Pbcn CaNb2O6(010) on R-3m Sr3P2O8(01-12); r2SCAN+rVV10 with HSE06 band edges; Ev(CaNb₂O₆) - Ev(Sr₃P₂O₈): -0.04 eV; Ec(CaNb₂O₆) - Ec(Sr₃P₂O₈): -2.29 eV
hexagonal WSe₂(0001)/tetragonal CdSnP₂(101) heterojunction; r2SCAN+rVV10 with HSE06 band edges; Ev(WSe₂) - Ev(CdSnP₂): -0.307 eV; Ec(WSe₂) - Ec(CdSnP₂): -0.0909 eV
rhombohedral BiI₃(0001)/hexagonal MoTe₂(0001) heterojunction; r2SCAN+rVV10 with HSE06 band edges; Ev(BiI₃) - Ev(MoTe₂): -1.52 eV; Ec(BiI₃) - Ec(MoTe₂): -0.728 eV
tetragonal XeF₂(110)/rhombohedral Ba₃As₂O₈(01-15) heterojunction; r2SCAN+rVV10 with HSE06 band edges; Ev(XeF₂) - Ev(Ba₃As₂O₈): -0.62 eV; Ec(XeF₂) - Ec(Ba₃As₂O₈): -3.01 eV